{"formula": "K2MgI4", "sg": "I4/mmm, no. 139", "xc": "GGA-PBE", "shear modulus (VRH average) [GPa]": 5.31, "E_VRH [GPa]": 13.99, "second-order elastic constant C11 [GPa]": 22.91, "second-order elastic constant C12 [GPa]": 5.45, "second-order elastic constant C13 [GPa]": 8.74}